According to PET-OMat, harmonic, on a structure that the potential relaxed and DFT didn't, TiTaF7 [No. 12] has an upper-to-lower edge frequency ratio of the lowest phonon band gap (machine-learning potential, 1 if no gap) of 1, a zero-point energy from a machine-learned potential of 54.5 meV/atom and a harmonic lattice entropy at 298 K from ML force field phonons of 197.1 J/(mol K).
At the r2SCAN+U level, MnInVF6 [No. 5] shows a vibrational entropy S_vib at T = 50 K of 46.8 J/(mol K), a vibrational entropy S_vib at T = 100 K of 105.3 J/(mol K), a vibrational entropy S_vib at T = 200 K of 203.4 J/(mol K), a vibrational entropy S_vib at T = 298 K of 276.3 J/(mol K), a vibrational entropy S_vib at T = 600 K of 421.2 J/(mol K) and a vibrational entropy S_vib at T = 1000 K of 533.7 J/(mol K).
According to r²SCAN, amorphous Mg70Cu28.5Au1.5 (remark: a learned potential made the glass) has a density of states at the Fermi level of 0.27 per eV per atom and a bare Sommerfeld coefficient of 0.77 ×10⁻⁴ k_B/K per atom.
At the PBEsol+DMFT level, Ti2AgAl3 [Cmmm] shows a γ of 8.394 mJ/(mol K²).
At the r²SCAN level, Ba2GeS3F2 [Pnma] shows a vibrational entropy S_vib at T = 50 K of 28.0 J/(mol K), a vibrational entropy S_vib at T = 100 K of 85.6 J/(mol K), a vibrational entropy S_vib at T = 200 K of 185.6 J/(mol K), a vibrational entropy S_vib at T = 298 K of 255.2 J/(mol K), a vibrational entropy S_vib at T = 600 K of 388.8 J/(mol K) and a vibrational entropy S_vib at T = 1000 K of 488.8 J/(mol K).
According to PBEsol+DMFT, Mn3B4 [Immm] (at 4 GPa) has a γ of 97.79 mJ/(mol K²).
At the r²SCAN level, ScMg5Rh6 [Cmmm] shows an energy above hull (E_hull) of 0.0 meV/atom, a cohesive energy of 4.37 eV per atom, a density of states at the Fermi level of 0.42 per eV per atom, an unrenormalised electronic heat capacity coefficient of 12.0 mJ/(mol K²) and a ρ of 7.22 g/cm3.
According to r²SCAN, Li2TaO3 [No. 70] has a vibrational entropy S_vib at T = 50 K of 5.4 J/(mol K), a vibrational entropy S_vib at T = 100 K of 22.8 J/(mol K), a vibrational entropy S_vib at T = 200 K of 67.8 J/(mol K), a vibrational entropy S_vib at T = 298 K of 109.2 J/(mol K), a vibrational entropy S_vib at T = 600 K of 199.2 J/(mol K) and a vibrational entropy S_vib at T = 1000 K of 272.4 J/(mol K).
At the r2SCAN+rVV10 level, Cs2Rb3SrBr6 [C2/m] shows an energy above hull (E_hull) of 82 meV/atom, a cohesive energy of 3.15 eV per atom, a density of states at the Fermi level of 0.23 per eV per atom, an unrenormalised electronic heat capacity coefficient of 6.6 mJ/(mol K²) and a ρ of 3.50 g/cm3.
At the r²SCAN level, Y2Fe15Al2 [No. 166] shows an energy above hull (E_hull) of 60 meV/atom, a cohesive energy of 4.54 eV per atom, a density of states at the Fermi level of 0.61 per eV per atom, an unrenormalised electronic heat capacity coefficient of 27.2 mJ/(mol K²) and a ρ of 6.67 g/cm3.
According to r²SCAN, HfPd5In4 [No. 123] has an energy above hull (E_hull) of 59 meV/atom, a cohesive energy of 4.25 eV per atom, a density of states at the Fermi level of 0.36 per eV per atom, an unrenormalised electronic heat capacity coefficient of 8.5 mJ/(mol K²), a ρ of 10.97 g/cm3 and a formation energy per atom including spin-orbit coupling of -0.602 eV per atom.
At the r2SCAN+rVV10 level, Rb3NpV2Se6 [No. 12] shows an energy above hull (E_hull) of 34 meV/atom, a cohesive energy of 4.16 eV per atom, a density of states at the Fermi level of 0.58 per eV per atom, an unrenormalised electronic heat capacity coefficient of 16.6 mJ/(mol K²), a ρ of 5.51 g/cm3 and a formation energy per atom including spin-orbit coupling of -1.362 eV per atom.
According to r²SCAN, VPd6Sn [P4/mmm] has an energy above hull (E_hull) of 3 meV/atom, a cohesive energy of 4.45 eV per atom, a density of states at the Fermi level of 0.39 per eV per atom, an unrenormalised electronic heat capacity coefficient of 7.36 mJ/(mol K²), a ρ of 10.96 g/cm3 and a formation energy per atom including spin-orbit coupling of -0.382 eV per atom.
At the r2SCAN, harmonic, at constant volume level, NaNi4H8 [No. 12] shows a Cv (r2SCAN, harmonic, T = 298 K) of 147 J/(mol K).
According to PBEsol, Sc2InN3 [No. 47] has a min. optical phonon freq. at Γ (imag. as negative) of 108.5 cm-1, a mean coefficient of linear thermal expansion at T = 300 K of 8.941 ppm/K, an average Grüneisen parameter at 300 K of 1.908, a molar heat capacity at constant pressure and 300 K of 120.90 J/(mol K) and a S at 298.15 K of 114.54 J/(mol K).
At the r²SCAN level, HfZrCu2Sn4 [P4mm] shows an energy above hull (E_hull) of 10 meV/atom, a cohesive energy of 4.38 eV per atom, a density of states at the Fermi level of 0.48 per eV per atom, an unrenormalised electronic heat capacity coefficient of 9.04 mJ/(mol K²), a ρ of 9.09 g/cm3 and a formation energy per atom including spin-orbit coupling of -0.264 eV per atom.
At the r²SCAN level, Zn2Ga4Al5 [P-1] shows an energy above hull (E_hull) of 93 meV/atom, a cohesive energy of 2.84 eV per atom, a density of states at the Fermi level of 0.32 per eV per atom, an unrenormalised electronic heat capacity coefficient of 8.4 mJ/(mol K²) and a ρ of 4.91 g/cm3.
According to PBEsol+DMFT, Zr2CoNi [Amm2] (-1% uniaxial strain along [001]) has a γ of 8.960 mJ/(mol K²).
According to PBEsol+DMFT, Nb2S [No. 129] has a γ of 5.901 mJ/(mol K²).
At the r²SCAN level, YbAgGe [No. 189] shows an energy above hull (E_hull) of 0.0 meV/atom, a cohesive energy of 3.49 eV per atom, a density of states at the Fermi level of 1.73 per eV per atom, an unrenormalised electronic heat capacity coefficient of 12.21 mJ/(mol K²), a ρ of 9.49 g/cm3 and a formation energy per atom including spin-orbit coupling of -0.590 eV per atom. When it is measured, the Sommerfeld coefficient is 150 mJ/(mol K²) (ZrNiAl type, high-temperature linear coefficient, above magnetic order) and the density is 9.801 g/cm³ (ZrNiAl type, 298 K, from lattice constants).
At the r²SCAN level, Sr2Cu3P4 [No. 72] shows an energy above hull (E_hull) of 0.0 meV/atom, a cohesive energy of 3.94 eV per atom, a density of states at the Fermi level of 0.24 per eV per atom, an unrenormalised electronic heat capacity coefficient of 5.13 mJ/(mol K²) and a ρ of 4.94 g/cm3.
At the r²SCAN level, Sr2Re6S11 [No. 167] shows a vibrational entropy S_vib at T = 50 K of 55 J/(mol K), a vibrational entropy S_vib at T = 100 K of 156 J/(mol K), a vibrational entropy S_vib at T = 200 K of 361 J/(mol K), a vibrational entropy S_vib at T = 298 K of 519 J/(mol K), a vibrational entropy S_vib at T = 600 K of 828 J/(mol K) and a vibrational entropy S_vib at T = 1000 K of 1066 J/(mol K).
According to r²SCAN, Y5CSe4 [No. 139] has an energy above hull (E_hull) of 83 meV/atom, a cohesive energy of 5.56 eV per atom, a density of states at the Fermi level of 0.34 per eV per atom, an unrenormalised electronic heat capacity coefficient of 8.1 mJ/(mol K²) and a ρ of 5.66 g/cm3.
At the r2SCAN+rVV10 level, rock-salt CaSe [No. 225] shows a constant-volume heat capacity (Cv, 50 K) of 14.4 J/(mol K), a constant-volume heat capacity (Cv, 100 K) of 33.4 J/(mol K), a constant-volume heat capacity (Cv, 200 K) of 44.6 J/(mol K), a constant-volume heat capacity (Cv, 298 K) of 47.4 J/(mol K), a constant-volume heat capacity (Cv, 600 K) of 49.2 J/(mol K) and a constant-volume heat capacity (Cv, 1000 K) of 49.6 J/(mol K). Measurements on CaSe (Fm-3m) find a heat capacity of 48.1 J/(mol K) (B1, 298.15 K).
According to r²SCAN, Zr3Co8Zn [No. 160] has an energy above hull (E_hull) of 29 meV/atom, a cohesive energy of 4.90 eV per atom, a density of states at the Fermi level of 1.02 per eV per atom, an unrenormalised electronic heat capacity coefficient of 28.8 mJ/(mol K²) and a ρ of 8.33 g/cm3.
At the r²SCAN level, Sr2Ag3Au [Fmmm] shows an energy above hull (E_hull) of 15 meV/atom, a cohesive energy of 3.02 eV per atom, a density of states at the Fermi level of 0.34 per eV per atom, an unrenormalised electronic heat capacity coefficient of 4.80 mJ/(mol K²), a ρ of 7.33 g/cm3 and a formation energy per atom including spin-orbit coupling of -0.414 eV per atom.
At the r²SCAN level, NbCo2Ir [No. 40] shows an energy above hull (E_hull) of 44 meV/atom, a cohesive energy of 6.00 eV per atom, a density of states at the Fermi level of 0.55 per eV per atom, an unrenormalised electronic heat capacity coefficient of 5.20 mJ/(mol K²), a ρ of 12.63 g/cm3 and a formation energy per atom including spin-orbit coupling of -0.254 eV per atom.
At the PBEsol+DMFT at 600 K with a fixed double counting level, Y2Ni2Ga7Ge [Amm2] (double counting: fixed, bands: pbesol, kelvin: 600) shows a percentage of magnetic-ion-derived states at the poorer edge of the DMFT gap Eg, reported as 0 if Eg is zero or set by a wide band of 0.00 % and an electronic heat capacity coefficient by DMFT of 8.3 mJ/(mol K²).
At the r2SCAN+U level, V2SiO4 [Pnma] shows a constant-volume heat capacity (Cv, 50 K) of 9.1 J/(mol K), a constant-volume heat capacity (Cv, 100 K) of 38.5 J/(mol K), a constant-volume heat capacity (Cv, 200 K) of 90.3 J/(mol K), a constant-volume heat capacity (Cv, 298 K) of 120.4 J/(mol K), a constant-volume heat capacity (Cv, 600 K) of 156.1 J/(mol K) and a constant-volume heat capacity (Cv, 1000 K) of 167.3 J/(mol K).
According to r²SCAN, Nb5Zn [P4/mmm] has an energy above hull (E_hull) of 31 meV/atom, a cohesive energy of 5.64 eV per atom, a density of states at the Fermi level of 0.95 per eV per atom, an unrenormalised electronic heat capacity coefficient of 13.44 mJ/(mol K²) and a ρ of 8.47 g/cm3.
According to r²SCAN, Ba2Ag5Au3 [Ibam] has an energy above hull (E_hull) of 59 meV/atom, a cohesive energy of 3.23 eV per atom, a density of states at the Fermi level of 0.26 per eV per atom, an unrenormalised electronic heat capacity coefficient of 6.1 mJ/(mol K²), a ρ of 9.52 g/cm3 and a formation energy per atom including spin-orbit coupling of -0.354 eV per atom.
At the PBEsol+DMFT level, MoAl [No. 227] shows a γ of 1.238 mJ/(mol K²).